Simulation summary

## monoclinic ZnCu5Ge in C2/c
r²SCAN results
hyperbolic spectral bandwidth Δ(ħω): 0.00 eV
average interband ε₂ between 800 and 2500 nm: 39

## Ag2HgGeTeS3 in Cm
r2SCANh results
magnetic moment: 0.00 μB per atom

## trigonal Zr2C in P-3m1
r²SCAN results
G-modulus: 51 GPa

## orthorhombic Ga3PAsBi in Imm2
HSE results
calculated direct gap E_g,dir: 0.293 eV

## tetragonal ordered Mg0.5Hg0.5Te in I-42d
HISS results
electron effective mass m*: 0.14 m_0

## triclinic C13H10N2O2 in P-1
HSE results
calculated E_g^dir: 4.00 eV
calculated E_g^SOC: 3.98 eV

## Co2Ga3 in P-3m1
r²SCAN results
atomic volume: 13.5 Å³/atom

## monoclinic FeCrSc2Si2C in Cm
r²SCAN results
Sc 3d projected DOS at the Fermi level (states/eV per Sc atom): 0.47
Cr 3d projected DOS at the Fermi level (states/eV per Cr atom): 0.82
Fe 3d projected DOS at the Fermi level (states/eV per Fe atom): 0.59
Si 3p projected DOS at the Fermi level (states/eV per Si atom): 0.13
C 2p projected DOS at the Fermi level (states/eV per C atom): 0.13

## rhombohedral Sr6BiAlB6O18 in R-3, positive charge carriers (holes)
HSE06 + SOC results
thermopower at 900 K for a doping level of 1e+18 cm⁻³: 735 μV/K
thermopower at 900 K for a doping level of 1e+19 cm⁻³: 536 μV/K
thermopower at 900 K for a doping level of 1e+20 cm⁻³: 337 μV/K
thermopower at 900 K for a doping level of 1e+21 cm⁻³: 124 μV/K

## HfSnTe3 in Pnma
r2SCAN+rVV10 results
energy above the convex hull: 21 meV per atom
cohesion energy: 4.21 eV/atom
calculated density: 6.88 g/cc
formation energy with SOC: -0.671 eV/atom

## monoclinic Ni3MgAs2 in C2/m
r²SCAN results
DOS(E_F): 0.57 per eV per atom

## Cs2KGaF6 in Fm-3m, +3% uniaxial strain along [001]
r²SCAN results
atomic volume: 18.4 Å³/atom